DFT results

r2SCAN predicts that BaLa5Zn6 [Cmmm] has a magnetisation μ0M of 0.009 T and a spin polarization at EF of 5 %. r2SCAN+U predicts that Rb2VO(P2O7) [P212121] has a magnetisation μ0M of 0.056 T. r2SCAN+rVV10 predicts that CrSiO4(TeO3) [R-3m] has a magnetisation μ0M of 0.00 T. r2SCAN+U gives Ca2Co2B2P4O16(OH)2·4H2O [P-1] a magnetisation μ0M of 0.17 T.